Computed values

| formula | symmetry | method | wire-grid extinction ratio at 193 nm [dB] | wire-grid transmittance at 193 nm [%] |
|---|---|---|---|---|
| HgBiSb | Cm, No. 8 | Meep, on r2SCAN | 6.5 | 21 |
| Cu2GaAlS4 | I-4, No. 82 | Meep, on r2SCAN with the gap of HSE06 | 35.6 | 22 |